Computed values

When tetragonal Rb₂CdGeSe₄ (No. 82) (+4.5% shear strain between [100] and [001]) is calculated with PBEsol, the electron effective mass is 0.27 electron masses.

We ran r2SCAN on orthorhombic Al₃PAsSb (No. 20) (remark: doubtful) and found that its electron effective mass is 0.31 electron masses.

We ran r2SCAN+rVV10 on orthorhombic Ge₃TeSe₂ (No. 36) and found that its electron effective mass is 0.47 electron masses.

When tetragonal Ba₃VO₅ (No. 130) is calculated with r2SCAN+U, the electron effective mass is 4.30 electron masses.

When rhombohedral silver chloride (AgCl) (No. 160) is calculated with HSE06, the electron effective mass is 0.34 electron masses. As measured, AgCl (Fm-3m) has an electron mass of 0.431 m_e (polaron mass, cyclotron resonance).

We ran r2SCAN+rVV10 on monoclinic In₂Se₅ (No. 15) and found that its electron effective mass is 0.42 electron masses.

We ran r2SCAN+rVV10 on orthorhombic ordered K₀.₅Li₀.₅NH₂ (No. 62) and found that its electron effective mass is 0.52 electron masses.

When monoclinic Li₂Hg(HF₂)F₄ (No. 12) is calculated with r2SCAN, the electron effective mass is 8.20 electron masses.

When monoclinic Be₃Zn₃S₂Se₄ (No. 8) is calculated with PBEsol, the electron effective mass is 0.21 electron masses.

When 2H-copper indium oxide (No. 194) is calculated with r2SCAN, the electron effective mass is 0.51 electron masses.

When InAl3P3Sb (P3m1) is calculated with PBEsol, the electron effective mass is 0.20 electron masses.

We ran r2SCAN on rhombohedral RbLi₆SbO₆ (No. 166) and found that its electron effective mass is 0.51 electron masses.

We ran r2SCAN on tetragonal BeMg₃Te₄ (No. 115) and found that its electron effective mass is 0.45 electron masses.

When triclinic CaAgF₅ (No. 2) is calculated with r2SCAN, the electron effective mass is 12.00 electron masses.

When CaMgSnO4 (Imma) is calculated with r2SCAN, the electron effective mass is 0.37 electron masses.

We ran r2SCAN+rVV10 on cubic Cs₂KAlCl₆ (No. 225) and found that its electron effective mass is 0.47 electron masses.

When Li3TlRh2O6 (C2/m) is calculated with r2SCAN, the electron effective mass is 0.95 electron masses.